Q: What does PET-OMat-S (machine-learned potential) give for NbPd2Al3 (space group P4/mmm)?
A: The volume of the conventional unit cell (Z = 1) is 91.88 Å³.

Task: estimate the DFT (PBEsol) result for C40 tungsten disilicide.
Answer: unit cell volume 119.9 Å³, number of atoms in the cell 9 and volume per atom 13.32 Å³